We ran r²SCAN on CoSbS (P213) and found that its largest shear thickness coupling k2 is 0.0 %, its largest clamped film e31f is 0.11 C/m² and its largest harvesting figure is 0.05 GPa.
We ran r²SCAN+rVV10 and r²SCAN on Se2S (P21) and found that its largest shear thickness coupling k2 is 2.5 %, its largest clamped film e31f is 0.14 C/m² and its largest harvesting figure is 0.3 GPa.
We ran r²SCAN+rVV10 and r²SCAN on monoclinic In₂Ag₂SiSe₆ (Cc) and found that its largest shear thickness coupling k2 is 2.3 %, its largest clamped film e31f is 0.23 C/m² and its largest harvesting figure is 0.51 GPa.
We ran r²SCAN+rVV10 and r²SCAN on tetragonal AlInCu₂Te₄ (I4̄2m) and found that its largest shear thickness coupling k2 is 0.0 %, its largest clamped film e31f is 0.04 C/m² and its largest harvesting figure is 0.01 GPa.